Simulation summary

r2SCAN+rVV10 run on Cs2NaLuI6 in Fm-3m finished: highest NQR line (I) = 81.2 MHz
r²SCAN run on Ba2CaRuO6 in Fm-3m finished: highest NQR line (O) = 0.686 MHz
r2SCAN+rVV10 run on KLiTiI6 in P312 finished: highest NQR line (I) = 155 MHz
r²SCAN run on LaCuGaAl in R3m finished: highest NQR line (Al) = 0.142 MHz
r²SCAN run on Cs2NaInH6 in Fm-3m finished: highest NQR line (H) = 0.021 MHz
r2SCAN+rVV10 run on Fr2CuAsCl6 in Fm-3m finished: highest NQR line (Cl) = 17.7 MHz